Calculated properties

Compound  Symmetry  Method  Remark  Result
La$_{2}$GaSn$_{8}$  P4/mmm, no. 123  r2SCAN  -  mean atoms-in-molecules (AIM) basin volume for La 23.1 Å^3; mean atoms-in-molecules (AIM) basin volume for Ga 22.4 Å^3; mean atoms-in-molecules (AIM) basin volume for Sn 29.9 Å^3
Ni$_{4}$Bi$_{2}$S  Cmcm, no. 63  r2SCAN+rVV10  -  E$_{form}$ -0.06 eV per atom
ZrPo  P6$_{3}$/mmc, no. 194  r2SCAN  without LO-TO splitting  highest optical phonon frequency at Γ 167 1/cm
Co$_{2}$ZnGa  P4/mmm, no. 123  r2SCAN  -  maximum sphere-projected spin moment 1.18 Bohr magnetons; avg. spin splitting (VBM − 1 eV to VBM) 0.075 eV; splitting between spin-up and spin-down bands averaged over the bottom 1 eV of empty states 0.10 eV; maximum current spin polarization 36 %; energy difference E$_{non}$-AM − E$_{AM}$ between the most stable non-altermagnetic and altermagnetic orders 3.3 meV per magnetic atom